Computed values

WC-type VN (P-6m2), (11-21) surface; r2SCAN; surface energy per unit area: 3.6 J/m2
Cr2CuS3Br(0001) (R-3m); r²SCAN+rVV10; surface energy per unit area: 0.8 J/m2
Be6Cu7(001) (I4/mmm); r2SCAN; surface energy per unit area: 1.7 J/m2
YB (Cmcm), (100) surface, 8.8 Å film; r²SCAN+D3(BJ); surface energy per unit area: 1.9 J/m2
RuZn8Si7Sb16 (I-4), (112) surface; r2SCAN; surface energy per unit area: 0.7 J/m2
Ga2Co3Ge2(010) (Immm); r2SCAN; surface energy per unit area: 1.3 J/m2
Be2PtTa2(221) (P4/mbm); r2SCAN; surface energy per unit area: 3.1 J/m2
Pt5Pd(010) (C2/m); r2SCAN; surface energy per unit area: 1.9 J/m2
TlSe-type In0.5Ga0.5Te(110), terminated by half a plane of In over Te; r²SCAN+rVV10; surface energy per unit area: 0.3 J/m2
Cd2TeSe (P-4m2), (112) surface; r²SCAN+rVV10; surface energy per unit area: 0.4 J/m2
Ir2Mg5La(011) (Immm), terminated by half a plane of La over Mg; r2SCAN; surface energy per unit area: 1.3 J/m2
ordered ZnBe4Se3.5S1.5(321) (P1); r²SCAN+rVV10; surface energy per unit area: 0.7 J/m2
PtZr2Mg(110) (P4mm), slab thickness = 4.7 Å; HSE06 (remark: doubtful: it includes the strain energy of another functional's geometry); surface energy per unit area: 1.5 J/m2
Tl3Er5(213) (I4/mcm); r²SCAN+rVV10; surface energy per unit area: 1.3 J/m2
MoTaN2(001) (Pmmn); r2SCAN; surface energy per unit area: 1.6 J/m2
Sn2Pd3Mg2(11-20) (R3m), slab thickness = 9.0 Å; optPBE-vdW (remark: doubtful: it includes the strain energy of another functional's geometry); surface energy per unit area: 1.0 J/m2